K₆OSe₂ (P-3m1, No. 164) by DFT-LDA -> calculated E_g (direct) 1.429 eV
Cs₅CoSO₂ (P4/mmm, No. 123) by MS1 -> volume 37 Å³/atom